Simulation summary

P63/mmc Ti2AlN(0001) on F-43m SiGe(110)
functional: r2SCAN+rVV10 with HSE06 band edges
remark: this method failed a lab check: a barrier's change between two metals on one substrate
φ_Bn: 0.647 eV
φ_Bp: 0.361 eV

InSb(110) [F-43m] on a MgF2(110) [P4_2/mnm] substrate
functional: r2SCAN+rVV10 with HSE06 band edges
valence band lineup (InSb measured from MgF2): 6.42 eV
conduction band lineup (InSb measured from MgF2): -3.12 eV

Zr3NiCu2Al3 (space group P-62m)
functional: DFT-r2SCAN
bulk modulus B_0: 137 GPa

C15 NpRu2
functional: DFT-r2SCAN
unscreened Drude ħω_p: 3.98 eV
lowest plasmon frequency: 10.64 eV
−Re(ε)/Im(ε) at a wavelength of 633 nm: 0.22
α_s (opaque sample): 33 %
daylight transmittance of a 10 nm film: 13 %
avg. Im ε_inter for λ from 800 to 2500 nm: 68

cryolite-type Na3TiF6
functional: r2SCAN+U shifted to the HSE06 gap
E_onset (direct absorption, α = 1/μm): 8.10 eV
calculated absorption onset energy minus bandgap: 4.74 eV
E_onset (direct absorption, α = 10/μm): 8.24 eV
linear absorption coefficient (direct transitions, 589 nm): 0.00 per μm
limiting efficiency of a 0.5-micrometre-thick solar cell based on the direct absorption spectrum: 0.1 %

Sn2Cd3SSe4 (space group R3m)
functional: DFT-r2SCAN
minimum optical phonon frequency ω_min at the Γ point (imaginary modes negative): 31.26 cm⁻¹

Hf6IrSn2 (space group P-62m)
functional: DFT-r2SCAN
distance between the nearest hafnium and iridium atoms: 2.65 angstrom
distance between the nearest hafnium and tin atoms: 3.00 angstrom

RbCdPuSe3 (space group Cmcm)
functional: r2SCAN+rVV10
absolute local spin moment on Pu including SOC: 4.69 μB